Calculated properties

SrCuO2 (Cmcm) / WC / unit cell volume (16 atoms): 224.7 Å³
cubic PuRh₃ (Pm-3m, cubic) / DFT (LDA) / unit cell volume: 59.64 Å³ / number of atoms in the cell: 4 / volume per atom: 14.91 Å³
YVO4 (I41/amd) / vdW-DF3-opt2 / unit cell volume (24 atoms): 319.4 Å³ / volume per atom: 13.31 Å³
tetragonal Hf₂SSi₂Te (P4mm, tetragonal) / r2SCAN+rVV10 / unit cell volume: 114.8 Å³ / number of formula units Z: 1